DFT results

Crystal	Space group	Theory	Remark	Total magnetic moment [μB per formula unit]
tetragonal Sc2Ru5Si3	P4/mbm, No. 127	r²SCAN	-	0.00
cubic MgPdIn	F-43m, No. 216	PBEsol	-	0.00
cubic CdCoCr4S8	F-43m, No. 216	r²SCAN	-	9.00
tetragonal Hf13Ta2WC9N7	P4/mmm, No. 123	r²SCAN	-	0.00
tetragonal LaCo2GeSb	P4/nmm, No. 129	r²SCAN	another spin order may be lower	1.01
monoclinic Li2UHf2Se6	C2/m, No. 12	r²SCAN	-	3.40
orthorhombic MoAu5	Amm2, No. 38	r²SCAN	another spin order may be lower	1.12
Fe9Co2Ni	P4/mmm	HSEsol	another spin order may be lower	29.82